Calculated properties

crystal & symmetry & functional & result \\
\hline
Hg3CdMgS5 & No. 160 & HSE06 & conventional cell volume (hexagonal axes) 755.9 Å³; number of formula units Z 3 \\
Al3BC3 & No. 176 & r²SCAN & conventional cell volume (14 atoms) 134.1 Å³ \\
α-ZrNI & No. 59 & rev-vdW-DF2 & conventional cell volume 145.7 Å³; number of atoms in the cell 6; volume per atom 24.29 Å³ \\
Ta2ScNa2O8 & No. 123 & PBE & conventional cell volume 199.1 Å³; number of atoms in the cell 13 \\